Computed values

At the r2SCAN+U shifted to the HSE06 gap level, F$_{8}$Pb$_{2}$V [#12] shows a refractive index at 589 nm for light polarized along b of 1.69, a RI at 589 nm (53° from the c axis) of 1.71 and a n(589 nm) at 33° from the a axis of 1.77.
According to r2SCAN shifted to the HSE06 gap, CsH$_{3}$KLi [#11] has a n(589 nm) at 33° from the a axis of 1.62, a refractive index at 589 nm for light polarized along b of 1.65 and a RI at 589 nm (20° from the c axis) of 1.65.
At the r2SCAN+rVV10 shifted to the HSE06 gap level, C$_{6}$H$_{5}$ClN$_{2}$O [#14] shows a refractive index at 589 nm for light polarized nearly perpendicular to the ab plane of 1.60, a refractive index at 589 nm for light polarized along b of 1.88 and a n(589 nm) at 10° from the a axis of 1.92.
According to r2SCAN shifted to the HSE06 gap, F$_{5}$FrPb [#74] has an index of refraction along a at a wavelength of 589 nm of 1.50, a refractive index at 589 nm for light polarized along b of 1.55 and a refractive index along the c axis at 589 nm of 1.55.
According to r2SCAN shifted to the HSE06 gap, Nb$_{2}$O$_{8}$Sr$_{3}$ [#166] has a refractive index for 589 nm light polarised normal to the c axis of 1.92 and a refractive index along the c axis at 589 nm of 1.95.
At the r2SCAN+U+rVV10 shifted to the HSE06 gap level, Cl$_{6}$K$_{3}$Mn [#14] shows a refractive index at 589 nm for light polarized along b of 1.70, a n(589 nm) at 47° from the a axis of 1.80 and a RI at 589 nm (13° from the c axis) of 1.85.
At the r2SCAN+rVV10 shifted to the HSE06 gap level, F$_{4}$H$_{6}$O [#2] shows an index of refraction at 589 nm along a principal axis tilted 38° from b of 1.31, an index of refraction at 589 nm along a principal axis tilted 52° from b of 1.35 and a RI at 589 nm (31° from the c axis) of 1.40.
At the r2SCAN shifted to the HSE06 gap level, CsKHgF6 [P3m1] shows a refractive index for 589 nm light polarised normal to the c axis of 1.98 and a refractive index along the c axis at 589 nm of 1.82.
At the r2SCAN+rVV10 shifted to the HSE06 gap level, ordered K$_{0.5}$Na$_{0.5}$TlCl$_{4}$ [#82] shows a refractive index for 589 nm light polarised normal to the c axis of 1.92 and a refractive index along the c axis at 589 nm of 1.86.
According to r2SCAN+rVV10 shifted to the HSE06 gap, BaCdISb [#166] has a refractive index for 589 nm light polarised normal to the c axis of 3.32 and a refractive index along the c axis at 589 nm of 3.04.
According to r2SCAN+U shifted to the HSE06 gap, ferric sulfate (Fe$_{2}$(SO$_{4}$)$_{3}$) [#148] has a refractive index for 589 nm light polarised normal to the c axis of 1.81 and a refractive index along the c axis at 589 nm of 1.80. Experiment gives Fe2(SO4)3 (R-3) a refractive index of 1.77 (at 589 nm, in the basal plane, uniaxial form) and a refractive index of 1.76 (at 589 nm, along c, uniaxial form).
According to r2SCAN shifted to the HSE06 gap, Ni2In-type strontium fluoride [#194] has a refractive index for 589 nm light polarised normal to the c axis of 1.55 and a refractive index along the c axis at 589 nm of 1.52. In experiments on SrF2 (Fm-3m), the refractive index is 1.438 (single crystal, at 589 nm, undoped, refractometer) and the refractive index is 1.438 (at 589 nm, 298 K).